Fe₄PtNi₅ [C2/m, monoclinic] | SevenNet-0 (machine-learned potential) | volume 11.7 Å³ per atom
ScPd2Ag [P4/mmm], neutral Ag vacancy, Ag-rich | DFT-r2SCAN | unrelaxed formation energy 1.12 eV | change of net moment 0.0 μB
Cu₄Sn [I4/m, tetragonal], +1.6% biaxial strain in the (001) plane | DFT-r2SCAN | lattice constant a 6.041 Å | lattice constant c 3.717 Å | density 9.131 g/cm³ | mean distance to the nearest neighbour 2.587 Å | shortest distance from Sn to its first shell of neighbours 2.675 Å | longest distance from Sn to its first shell of neighbours 2.715 Å
RuCd₂H₆ [Fm3̄m, cubic] | r²SCAN + SOC | valence spin splitting 0.00 meV | valence spin splitting coefficient α 0.00 eV Å | conduction spin splitting 0.00 meV | conduction spin splitting coefficient α 0.00 eV Å